DFT results

With rVV10, we obtain for an ultrathin sheet of AuI [C2/m, #12] (1L) a cleavage energy Ecl of 0.3 J m-2. With rev-vdW-DF2, we obtain for a sheet of GeTe [P212121] (2 layers) a cleavage energy Ecl of 0.4 J m-2.